* Hg$_2$La [P6/mmm]: r2SCAN+rVV10 cell volume (Z = 1) 77.43 Å³, volume per atom 25.81 Å³
* GeSiO$_4$ [F$\bar{4}$3m]: DFT-PBEsol (remark: doubtful) cell volume 463.9 Å³, number of formula units Z 4
* Cu$_2$Ca$_2$Te$_3$ [C2/m]: DFT-r2SCAN cell volume (Z = 20) 3860 Å³, volume per atom 27.57 Å³
* TaInK$_2$Se$_4$ [I$\bar{4}$2m]: r2SCAN+rVV10 cell volume 487.0 Å³, number of atoms in the cell 16, volume per atom 30.44 Å³
* SnC$_3$Si [R3m]: DFT (LDA) cell volume (hexagonal axes, 30 atoms) 345.2 Å³
* In3BPSb3 [R3m]: DFT-PBEsol cell volume (hexagonal axes) 669.3 Å³, number of formula units Z 3
* ordered MgSiAs$_{0.5}$P$_{1.5}$ [C2]: DFT-r2SCAN cell volume (16 atoms) 343.2 Å³, volume per atom 21.45 Å³
* body-centered tetragonal Sn [I4/mmm]: GFN1-xTB (tight binding) cell volume 39.53 Å³, number of atoms in the cell 2
* 6H-SiC [P63mc]: SevenNet-l3i5 (machine-learned potential) cell volume (Z = 6) 125.9 Å³
* TaAlMg$_2$N$_4$ [Pmn2$_1$]: DFT-r2SCAN cell volume (16 atoms) 197.3 Å³, volume per atom 12.33 Å³
* BeLiP [R$\bar{3}$m]: SCAN+rVV10 (remark: doubtful: the cell isn't fully relaxed) cell volume (hexagonal axes, Z = 6) 236.1 Å³, volume per atom 13.12 Å³
* ZnKAs [P6$_3$/mmc]: DFT (LDA) cell volume 146.5 Å³, number of atoms in the cell 6